According to r²SCAN, rhombohedral MoNbN2 (No. 166) has a cell volume (hexagonal axes, Z = 3) of 125.3 Å³. According to EAM (force field), hexagonal MoFe2 (No. 194) has a cell volume of 157.7 Å³ and a number of formula units Z of 4.